rhombohedral BiCaO3 in No. 146 | r²SCAN | heat capacity at 50 K and constant volume 19.5 J/(mol K) | heat capacity at 100 K and constant volume 48.0 J/(mol K) | heat capacity at 200 K and constant volume 86.0 J/(mol K) | heat capacity at 298 K and constant volume 103.5 J/(mol K) | heat capacity at 600 K and constant volume 118.5 J/(mol K) | heat capacity at 1000 K and constant volume 122.5 J/(mol K)